Calculated properties

Compound & Space group & Method & Result \\
\hline
ordered Cs$_{2}$Rb$_{0.5}$K$_{0.5}$Bi & P-6m2, hexagonal & r²SCAN+rVV10 & electron density of states mass 0.16 m_e; effective density of conduction states at 300 K 1.6e+18 per cm³; distance to the next conduction band 1.71 eV; hole mass 2.1 m_e; hole density of states mass 3.7 m_e; effective density of valence states at 300 K 1.8e+20 per cm³ \\
Cs2Be2O3 & P21/c & r2SCAN & electron density of states mass 0.46 m_e; effective density of conduction states at 300 K 7.9e+18 per cm³; distance to the next conduction band 1.10 eV; hole mass 8.3 m_e; hole density of states mass 15 m_e; effective density of valence states at 300 K 1.4e+21 per cm³ \\
Br$_6$Cs$_2$LiY & R-3m & r²SCAN+rVV10 & electron density of states mass 2.0 m_e; effective density of conduction states at 300 K 7.3e+19 per cm³; distance to the next conduction band 0.03 eV; hole mass 2.7 m_e; hole density of states mass 2.3 m_e; effective density of valence states at 300 K 8.8e+19 per cm³ \\
AsCu$_2$O$_7$P & Cm & r2SCAN & electron density of states mass 8.2 m_e; effective density of conduction states at 300 K 5.9e+20 per cm³; distance to the next conduction band of its spin 0.00 eV; hole mass 5.8 m_e; hole density of states mass 11 m_e; effective density of valence states at 300 K 9e+20 per cm³ \\
C$_{10}$H$_{20}$CdN$_{10}$O$_{10}$ & P-1 & r²SCAN+rVV10 & electron density of states mass 11 m_e; effective density of conduction states at 300 K 9.1e+20 per cm³; distance to the next conduction band 0.17 eV; hole mass 48 m_e; hole density of states mass 18 m_e; effective density of valence states at 300 K 1.9e+21 per cm³ \\
Cl$_4$F$_2$Rb$_2$Re & C2/m & r²SCAN+rVV10 & electron density of states mass 21 m_e; effective density of conduction states at 300 K 2.4e+21 per cm³; distance to the next conduction band of its spin 0.52 eV; hole mass 7.2 m_e; hole density of states mass 11 m_e; effective density of valence states at 300 K 8.6e+20 per cm³ \\
V3O4F2 & P21 & r²SCAN+U & electron density of states mass 12 m_e; effective density of conduction states at 300 K 1.1e+21 per cm³; distance to the next conduction band of its spin 0.00 eV; distance to the conduction bottom of the other spin 1.24 eV; hole mass 8.2 m_e; hole density of states mass 7.6 m_e \\
F$_5$RaYb & C2/c & r2SCAN & electron density of states mass 30 m_e; effective density of conduction states at 300 K 4.2e+21 per cm³; distance to the next conduction band of its spin 0.00 eV; hole density of states mass 38 m_e; effective density of valence states at 300 K 5.9e+21 per cm³; distance to the next valence band of its spin 0.00 eV \\
C14H9ClN4O2 & P21 & r²SCAN+rVV10 & electron density of states mass 12 m_e; effective density of conduction states at 300 K 1e+21 per cm³; distance to the next conduction band 0.00 eV; hole mass 4.0 m_e; hole density of states mass 4.1 m_e; effective density of valence states at 300 K 2.1e+20 per cm³ \\
Mo$_2$O$_{13}$P$_3$ & C2/c & r²SCAN+U & electron density of states mass 7.4 m_e; effective density of conduction states at 300 K 5.1e+20 per cm³; distance to the next conduction band of its spin 0.00 eV; distance to the conduction bottom of the other spin 1.88 eV; hole mass 2.5 m_e; hole density of states mass 3.8 m_e \\
RbBa2NpO5 & Immm & r2SCAN & electron density of states mass 24 m_e; effective density of conduction states at 300 K 3e+21 per cm³; distance to the next conduction band of its spin 0.00 eV; hole mass 43 m_e; hole density of states mass 12 m_e; effective density of valence states at 300 K 1e+21 per cm³ \\
BiCl$_6$Na$_2$Tl & R3 & r²SCAN+rVV10 & electron density of states mass 12 m_e; effective density of conduction states at 300 K 1e+21 per cm³; distance to the next conduction band 0.02 eV; hole mass 1.9 m_e; hole density of states mass 1.8 m_e; effective density of valence states at 300 K 5.9e+19 per cm³ \\
AmRa$_2$S$_6$ & P4$_2$/nmc & r²SCAN+rVV10 & electron density of states mass 7.5 m_e; effective density of conduction states at 300 K 5.1e+20 per cm³; distance to the next conduction band of its spin 0.00 eV; distance to the conduction bottom of the other spin 1.37 eV; hole mass 1.2 m_e; hole density of states mass 2.6 m_e \\
CeZrF7 & P21 & r²SCAN+U & electron density of states mass 27 m_e; effective density of conduction states at 300 K 3.5e+21 per cm³; distance to the next conduction band of its spin 0.00 eV; distance to the conduction bottom of the other spin 0.65 eV; hole density of states mass 29 m_e; effective density of valence states at 300 K 3.9e+21 per cm³ \\
Hg2OI & C2/c & r²SCAN+rVV10 & electron density of states mass 0.72 m_e; effective density of conduction states at 300 K 1.5e+19 per cm³; distance to the next conduction band 0.83 eV; hole mass 0.99 m_e; hole density of states mass 2.4 m_e; effective density of valence states at 300 K 9.6e+19 per cm³ \\
I$_2$Mg$_2$Te & R-3m & r²SCAN+rVV10 & electron density of states mass 0.93 m_e; effective density of conduction states at 300 K 2.2e+19 per cm³; distance to the next conduction band 1.84 eV; hole mass 1.1 m_e; hole density of states mass 3.1 m_e; effective density of valence states at 300 K 1.4e+20 per cm³ \\
orthorhombic As$_2$BaZn$_2$ & - & r2SCAN & electron density of states mass 0.48 m_e; effective density of conduction states at 300 K 8.3e+18 per cm³; distance to the next conduction band 0.38 eV; hole mass 0.45 m_e; hole density of states mass 0.57 m_e; effective density of valence states at 300 K 1.1e+19 per cm³ \\
BiCa$_4$I$_2$Sb & P2/m & r²SCAN+rVV10 & electron density of states mass 0.97 m_e; effective density of conduction states at 300 K 2.4e+19 per cm³; distance to the next conduction band 0.00 eV; hole mass 1.0 m_e; hole density of states mass 1.2 m_e; effective density of valence states at 300 K 3.4e+19 per cm³ \\
F$_5$Ta & Pnma & r²SCAN+rVV10 & electron density of states mass 9.8 m_e; effective density of conduction states at 300 K 7.7e+20 per cm³; distance to the next conduction band 0.00 eV; hole mass 10 m_e; hole density of states mass 13 m_e; effective density of valence states at 300 K 1.2e+21 per cm³ \\
BaCI$_2$N$_2$Sr & Cm & r²SCAN+rVV10 & electron density of states mass 1.0 m_e; effective density of conduction states at 300 K 2.6e+19 per cm³; distance to the next conduction band 0.45 eV; hole mass 1.2 m_e; hole density of states mass 1.4 m_e; effective density of valence states at 300 K 4.1e+19 per cm³ \\
F$_6$MoSr & P-1 & r²SCAN+U & electron density of states mass 18 m_e; effective density of conduction states at 300 K 2e+21 per cm³; distance to the next conduction band of its spin 1.07 eV; hole density of states mass 34 m_e; effective density of valence states at 300 K 5e+21 per cm³; distance to the next valence band of its spin 0.00 eV \\
Bi$_2$Cs$_4$NaRb & P-6m2 & r²SCAN+rVV10 & electron density of states mass 0.15 m_e; effective density of conduction states at 300 K 1.4e+18 per cm³; distance to the next conduction band 1.66 eV; hole mass 2.9 m_e; hole density of states mass 4.9 m_e; effective density of valence states at 300 K 2.7e+20 per cm³ \\
Cl$_6$RbVY & P-31c & r²SCAN+U+rVV10 & electron density of states mass 11 m_e; effective density of conduction states at 300 K 9e+20 per cm³; distance to the next conduction band of its spin 0.00 eV; distance to the conduction bottom of the other spin 0.01 eV; hole density of states mass 22 m_e; effective density of valence states at 300 K 2.7e+21 per cm³ \\
C$_{14}$H$_{14}$BrN & P-1 & r²SCAN+rVV10 & electron density of states mass 3.3 m_e; effective density of conduction states at 300 K 1.5e+20 per cm³; distance to the next conduction band 0.30 eV; hole mass 3.9 m_e; hole density of states mass 7.9 m_e; effective density of valence states at 300 K 5.6e+20 per cm³ \\
Li$_2$PbPuSe$_4$ & P2/m & r2SCAN & electron density of states mass 14 m_e; effective density of conduction states at 300 K 1.3e+21 per cm³; distance to the next conduction band of its spin 0.00 eV; hole mass 0.93 m_e; hole density of states mass 2.7 m_e; effective density of valence states at 300 K 1.1e+20 per cm³ \\
F$_6$SnTi & Fm-3m & r2SCAN & electron density of states mass 26 m_e; effective density of conduction states at 300 K 3.3e+21 per cm³; distance to the next conduction band 0.00 eV; hole mass 0.74 m_e; hole density of states mass 1.8 m_e; effective density of valence states at 300 K 6.2e+19 per cm³ \\
Cs$_2$F$_6$NaSm & Fm-3m & r2SCAN & electron density of states mass 0.46 m_e; effective density of conduction states at 300 K 7.9e+18 per cm³; distance to the next conduction band 0.71 eV; hole mass 14 m_e; hole density of states mass 40 m_e; effective density of valence states at 300 K 6.4e+21 per cm³ \\
Cr$_2$H$_6$KO$_{14}$Sc$_3$ & R-3m & r2SCAN & electron density of states mass 20 m_e; effective density of conduction states at 300 K 2.2e+21 per cm³; distance to the next conduction band 0.00 eV; hole mass 2.6 m_e; hole density of states mass 6.9 m_e; effective density of valence states at 300 K 4.6e+20 per cm³ \\
KSrSb & P4/nmm & r²SCAN+rVV10 & electron density of states mass 0.34 m_e; effective density of conduction states at 300 K 5e+18 per cm³; distance to the next conduction band 0.00 eV; hole mass 4.8 m_e; hole density of states mass 10 m_e; effective density of valence states at 300 K 8.5e+20 per cm³ \\
BaO$_8$PuV$_2$ & C2/m & r2SCAN & electron density of states mass 20 m_e; effective density of conduction states at 300 K 2.2e+21 per cm³; distance to the next conduction band of its spin 0.34 eV; distance to the conduction bottom of the other spin 0.91 eV; hole mass 12 m_e; hole density of states mass 10 m_e \\
O$_7$Pb$_2$Rh$_2$ & Fd-3m & r2SCAN & electron density of states mass 1.6 m_e; effective density of conduction states at 300 K 5.2e+19 per cm³; distance to the next conduction band 0.97 eV; hole mass 1.7 m_e; hole density of states mass 5.3 m_e; effective density of valence states at 300 K 3.1e+20 per cm³ \\
BiInK$_2$O$_4$ & P2/m & r2SCAN & electron density of states mass 0.65 m_e; effective density of conduction states at 300 K 1.3e+19 per cm³; distance to the next conduction band 1.15 eV; hole mass 1.8 m_e; hole density of states mass 2.0 m_e; effective density of valence states at 300 K 7e+19 per cm³ \\